Task: estimate the r²SCAN+U shifted to the HSE06 gap result for CrV5P6O24 [P1, triclinic].
Answer: refractive index at long wavelengths 1.83, electronic permittivity 3.37, birefringence at long wavelengths 0.103, birefringence at 589 nm 0.764 and onset of direct absorption at 1 per μm 1.91 eV

Q: What does HSE06 with spin–orbit coupling give for electrons in HfV2O7 [Pa-3]?
A: The Seebeck coefficient at 600 K (doping 1e+18 per cm³) is -672 μV/K, the Seebeck coefficient at 600 K (doping 1e+19 per cm³) is -474 μV/K, the Seebeck coefficient at 600 K (doping 1e+20 per cm³) is -279 μV/K and the Seebeck coefficient at 600 K (doping 1e+21 per cm³) is -109 μV/K.

Q: What does r²SCAN give for Al2GaPdLa [Imm2, orthorhombic]?
A: The electrons per atom (filled shells, La 5d) is 2.2, the band centre from the Fermi level (filled shells, La 5d) is -2.07 eV, the electrons per atom (filled shells, La 4f) is 0.1, the band centre from the Fermi level (filled shells, La 4f) is -1.57 eV, the electrons per atom (filled shells, Pd 4d) is 9.3 and the band centre from the Fermi level (filled shells, Pd 4d) is -3.58 eV.

Experimentally, PdS (P42/m) has a formation enthalpy of -18 kcal/mol (298 K).
Q: What does rev-vdW-DF2 give for vysotskite (palladium sulfide)?
A: The formation energy is -0.42 eV per atom.